First-principles data

Crystal & Space group & System & Theory & Remark & Result \\
\hline
HgC4N2H4Cl2 & C2/m & - & r2SCAN+rVV10 & - & abs(C$_{Q}$) for Cl 16.1 MHz; highest pure quadrupole resonance frequency of chlorine 8.08 MHz \\
SrAg$_{2}$Sn$_{2}$ & No. 139 & - & DFT-r2SCAN & - & bare Drude plasma energy 6.53 eV; minimum Drude plasma frequency over polarization directions 4.84 eV; energy of the lowest plasmon mode 11.65 eV; −ε$_{1}$/ε$_{2}$ at 633 nm 2.0; solar absorptance α$_{s}$ (opaque) 30 %; luminous transmittance of a 10 nm thick film 56 % \\
RbLaSnBr6 & P312 & - & DFT-HSE06 & - & calculated E$_{g}$^dir 4.298 eV \\
HfZn$_{3}$Ga$_{3}$ & No. 166 & - & PET-MAD-S 1.6 (machine-learned potential) & - & mean atomic volume 17.8 Å3/atom \\
P63mc InN(10-10) on Pnma LaInO3(110) & - & - & r2SCAN+rVV10 with HSE06 band edges & - & VBO (InN relative to LaInO$_{3}$) 1.42 eV; CBO (InN relative to LaInO$_{3}$) -2.25 eV \\
hexagonal InN (0001)A/rhombohedral Cs$_{2}$O (0001) junction & - & - & r2SCAN+rVV10 with HSE06 band edges & - & VBO (InN relative to Cs$_{2}$O) -1.05 eV; CBO (InN relative to Cs$_{2}$O) -2.63 eV \\
wurtzite-stannite Cu$_{2}$MgSiSe$_{4}$ & - & - & DFT-r2SCAN & - & ε$_{inf}$ 7.05; ionic part of the relative permittivity 1.94; n 2.66; optical birefringence 0.103; sub-bandgap reflectance 0.205; α$_{el}$ 28.0 Å³ per formula unit \\
amorphous Si50Mg39B11 oxide & - & - & r2SCAN+rVV10 & a learned potential made the glass & gravimetric density 2.631 g cm⁻³; elastic modulus (E) 76.518 GPa; average cation coordination number 4.177; average nearest-neighbor bond length 1.780 angstrom; formation energy relative to the pure elements -2.920 eV atom⁻¹ \\
BaAlGeF & No. 129 & inner-shell 3d electrons of Ba atoms, reference: barium, in space group 229 & DFT-r2SCAN & - & binding energy relative to the Fermi level 780.26 eV; core-electron binding energy shift (ΔCEBE) -0.24 eV; core-level shift excluding final-state screening -1.39 eV; core-hole screening contribution to the binding energy shift 1.15 eV \\
Ba$_{5}$SrAg$_{3}$ & No. 12 & - & DFT-r2SCAN & - & avg. Bader charge (Ba) 0.81 e; avg. Bader charge (Sr) 1.03 e; avg. Bader charge (Ag) -1.69 e \\
ordered Ba$_{0.5}$Sr$_{0.25}$Ca$_{0.25}$S & No. 10 & 300 K & r2SCAN+rVV10 & - & cubic-to-harmonic force ratio in percent at classical thermal displacements 18; Γ$_{4ph}$ as a percentage of Γ$_{total}$ for heat-carrying phonons 6; coherences' conductivity κ$_{C}$ as a percentage of total lattice thermal conductivity 3 \\
two-layer pseudowollastonite (CaSiO$_{3}$) & - & interstitial Si & r2SCAN with HSE06 band edges & further charges may be stable & PL band width W(300 K) for hole capture by the 0 state 0.85 eV \\
Eu$_{6}$TeO$_{12}$ & No. 148 & - & DFT-r2SCAN & - & m(Eu) 5.95 μB \\
hexagonal Co (10$\bar{1}$0)/tetragonal PbClF (001) stack & - & - & r2SCAN+rVV10 & this method failed a lab check: work of separation & interfacial work of separation 0.841 J/m2 \\
MgLaAgIn & No. 216 & - & PET-OMAD-S (machine-learned potential) & - & formation energy per atom -0.34 eV atom⁻¹ \\
chalcopyrite CuGaTe$_{2}$ & - & +3% [110] uniaxial strain & DFT-HSE06 & - & mean atomic volume 28.0 Å3/atom \\
Cu5Au5Al2 & C2/m & - & DFT-r2SCAN & - & ε″ (interband, 0.5 eV) 135; ε″ (interband, 0.75 eV) 51; ε″ (interband, 1 eV) 23; ε″ (interband, 1.25 eV) 12; ε″ (interband, 1.5 eV) 7.1; ε″ (interband, 2 eV) 5.2 \\
non-crystalline Ta$_{0.31}$Ti$_{0.27}$Zr$_{0.27}$Y$_{0.15}$O$_{2.08}$ & - & - & r2SCAN+rVV10 & a learned potential made the glass & vibrational specific heat (harmonic, T = 500 K) 0.484 J/g·K; vibrational specific heat (harmonic, T = 600 K) 0.501 J/g·K \\
AgTlSe & Pnma & -1.6% biaxial strain in the (010) plane & DFT-r2SCAN & - & strain energy E$_{s}$ 1.815 meV atom⁻¹; direction-averaged in-plane stress σ$_{ip}$ (positive for tension) -0.745 GPa \\
Ti$_{3}$NbIn$_{2}$N$_{2}$ & No. 156 & - & DFT-PBEsol & - & formation energy per atom -1.10 eV atom⁻¹ \\
Ca$_{5}$Sb$_{2}$As$_{2}$ & No. 64 & - & r2SCAN+rVV10 & - & incompressibility 48 GPa \\
W$_{5}$VN$_{6}$ & No. 156 & - & DFT-r2SCAN & - & mean atomic volume 11.5 Å3/atom \\
Ba$_{4}$LaRu$_{3}$O$_{12}$ & No. 8 & - & r2SCAN shifted to the HSE06 gap & - & RI (long-wavelength limit) 2.46; ε$_{inf}$ 6.06; n at 589 nm 3.24; birefringence in the long-wavelength limit 0.557; refractive-index anisotropy at 589 nm 1.744; photon energy hν at the 1 per micron onset of direct absorption 1.71 eV \\
Hf$_{3}$Zr$_{3}$NiBi$_{2}$ & No. 189 & - & DFT-r2SCAN & - & avg. Bader charge (Hf) 0.87 e; avg. Bader charge (Zr) 1.00 e; avg. Bader charge (Ni) -2.25 e; avg. Bader charge (Bi) -1.68 e \\